According to DFT (r2SCAN), the (102) surface of KIn4 [I4/mmm] has a surface energy σ of 0.52 J m⁻².